Crystal	Space group	Case	measured	Method	Calculated band gap Eg [eV]
zinc-blende BeS	-	at the r2SCAN geometry	band gap 5.5 eV	PBE0	4.80
wolframite-type MgWO4	-	-	band gap 4.06 eV (wolframite, direct, optical absorption)	HSE	4.95
CuInBi	P63mc	-	-	MS2	0.00
ZrNb3S6	P6322	-	-	HSE	0.33